First-principles data

We ran PBE on tetragonal CdHgLu₂ (No. 139) and found that its conventional cell volume (8 atoms) is 196.8 Å³.
We ran PBE+D3(BJ) on hexagonal MoW₃S₈ (No. 187) and found that its conventional cell volume is 208.4 Å³ and its number of atoms in the cell is 12.
When rhombohedral BaSbO₃ (No. 148) is calculated with r²SCAN, the conventional cell volume (hexagonal axes, 30 atoms) is 457.8 Å³.
We ran SevenNet-0 (machine-learned potential) on tetragonal CuZn₃Ir₄V₄ (No. 107) and found that its conventional cell volume (Z = 2) is 322.1 Å³.
When NaYBi (I4/mmm) is calculated with PBEsol, the conventional cell volume (12 atoms) is 379.5 Å³ and the volume per atom is 31.62 Å³.
When monoclinic TaTiGe₂Si₂ (No. 5) is calculated with PBE, the conventional cell volume is 184.4 Å³ and the number of formula units Z is 2.
We ran PET-OMat-S (machine-learned potential) on cubic AlAuScLi (No. 216) and found that its conventional cell volume (16 atoms) is 266.8 Å³ and its volume per atom is 16.67 Å³.
We ran PBEsol on monoclinic Ge₃Si₃N₈ (No. 5) and found that its conventional cell volume is 292.1 Å³ and its number of atoms in the cell is 28.